DFT results

amorphous In40Ga33Zn27 oxide; r²SCAN+rVV10 (remark: a learned potential made the glass; this method failed its lab check; its conductivities tend to be low); Allen-Feldman thermal conductivity (600 K) 0.859 W/(m K)
amorphous Ge0.32Te0.24Se0.25S0.19; r²SCAN+rVV10 (remark: a learned potential made the glass; this method failed its lab check; its conductivities tend to be low); Allen-Feldman thermal conductivity (100 K) 0.124 W/(m K); Allen-Feldman thermal conductivity (150 K) 0.131 W/(m K); Allen-Feldman thermal conductivity (200 K) 0.134 W/(m K); Allen-Feldman thermal conductivity (250 K) 0.136 W/(m K); Allen-Feldman thermal conductivity (400 K) 0.138 W/(m K); Allen-Feldman thermal conductivity (500 K) 0.138 W/(m K)
amorphous Ge0.08Te0.2Se0.72; r²SCAN+rVV10 (remark: a learned potential made the glass; this method failed its lab check; its conductivities tend to be low); Allen-Feldman thermal conductivity (600 K) 0.133 W/(m K)
amorphous Si–C (38 at.% Si and 62 at.% C, 2.567 g/cm3); r²SCAN+rVV10 (remark: a learned potential made the glass; this method failed its lab check; its conductivities tend to be low); Allen-Feldman thermal conductivity (600 K) 1.37 W/(m K)
amorphous Al0.54Y0.32Sr0.14O1.43; r²SCAN+rVV10 (remark: a learned potential made the glass; this method failed its lab check; its conductivities tend to be low); Allen-Feldman thermal conductivity (600 K) 1.00 W/(m K)
amorphous Ti0.49Ta0.23Ge0.2Nb0.08O2.155; r²SCAN+rVV10 (remark: a learned potential made the glass; this method failed its lab check; its conductivities tend to be low); Allen-Feldman thermal conductivity (100 K) 0.411 W/(m K); Allen-Feldman thermal conductivity (150 K) 0.572 W/(m K); Allen-Feldman thermal conductivity (200 K) 0.687 W/(m K); Allen-Feldman thermal conductivity (250 K) 0.771 W/(m K); Allen-Feldman thermal conductivity (400 K) 0.916 W/(m K); Allen-Feldman thermal conductivity (500 K) 0.964 W/(m K)
amorphous Ge0.26S0.74; r²SCAN+rVV10 (remark: a learned potential made the glass; this method failed its lab check; its conductivities tend to be low); Allen-Feldman thermal conductivity (100 K) 0.147 W/(m K); Allen-Feldman thermal conductivity (150 K) 0.165 W/(m K); Allen-Feldman thermal conductivity (200 K) 0.175 W/(m K); Allen-Feldman thermal conductivity (250 K) 0.180 W/(m K); Allen-Feldman thermal conductivity (400 K) 0.188 W/(m K); Allen-Feldman thermal conductivity (500 K) 0.190 W/(m K)
amorphous HfSiOxNy (Hf:Si = 62:38, O:N = 89:11); r²SCAN+rVV10 (remark: a learned potential made the glass; this method failed its lab check; its conductivities tend to be low); Allen-Feldman thermal conductivity (600 K) 0.810 W/(m K)
amorphous Ca0.4Si0.38Al0.22O1.49; r²SCAN+rVV10 (remark: a learned potential made the glass; this method failed its lab check; its conductivities tend to be low); Allen-Feldman thermal conductivity (600 K) 1.00 W/(m K)
amorphous HfLuSrOxNy (Hf:Lu:Sr = 85:9:6, O:N = 50:50); r²SCAN+rVV10 (remark: a learned potential made the glass; this method failed its lab check; its conductivities tend to be low); Allen-Feldman thermal conductivity (100 K) 0.412 W/(m K); Allen-Feldman thermal conductivity (150 K) 0.549 W/(m K); Allen-Feldman thermal conductivity (200 K) 0.655 W/(m K); Allen-Feldman thermal conductivity (250 K) 0.733 W/(m K); Allen-Feldman thermal conductivity (400 K) 0.862 W/(m K); Allen-Feldman thermal conductivity (500 K) 0.902 W/(m K)